Calculated properties

crystal, symmetry, method, result
lanthanum indium germanide La6InGe2, P-62m, DFT-PBEsol, unit cell volume 263.8 Å³; number of formula units Z 1
K4 S1 Se1, P4/mmm, PET-MAD-S 1.6 (machine-learned potential), unit cell volume 212.9 Å³; number of formula units Z 1; volume per atom 35.48 Å³
As1 P1 Zr1, P4/nmm, r²SCAN+rVV10, unit cell volume (6 atoms) 109.0 Å³
CdInGaS4, R3m, HSE06+D3, unit cell volume (hexagonal axes) 469.1 Å³; number of atoms in the cell 21; volume per atom 22.34 Å³
terbium samarium iron silicide TbSm2FeSi2, Pnma, DFT-PBE, unit cell volume (Z = 4) 543.8 Å³
Ca3 S1 Se2, Immm, PET-OMat-S (machine-learned potential), unit cell volume 305.4 Å³; number of formula units Z 2
Ba6 F1 O5, C2/m, SevenNet-0 (machine-learned potential), unit cell volume (24 atoms) 543.5 Å³; volume per atom 22.65 Å³
barium zinc bismuth phosphide Ba2Zn4Bi3P, C222, DFT-HSE06, unit cell volume 531.7 Å³; number of formula units Z 2; volume per atom 26.58 Å³
rock-salt KCl, -, BEEF-vdW, unit cell volume (Z = 4) 266.6 Å³
YAuSi, P63mc, DFT-PBEsol, unit cell volume 119.6 Å³; number of atoms in the cell 6; volume per atom 19.94 Å³
molybdenum niobium nitride MoNbN2, I4_1/amd, MACE-MPA-0 (machine-learned potential), unit cell volume (16 atoms) 172.3 Å³
intermetallic WPt2, Cmcm, DFT-PBEsol, unit cell volume (Z = 4) 180.1 Å³
B2 O4 Pb1, Cccm, DFT (LDA), unit cell volume 298.9 Å³; number of atoms in the cell 28
cobalt palladium zirconium oxide CoPd2ZrO6, Cmmm, r²SCAN+U, unit cell volume (Z = 4) 462.0 Å³; volume per atom 11.55 Å³
calciotantite (CaTa4O11), -, r²SCAN0, unit cell volume 405.4 Å³; number of formula units Z 2
ScNbMo2, P2/m, DFT-r2SCAN, unit cell volume 69.24 Å³; number of formula units Z 1; volume per atom 17.31 Å³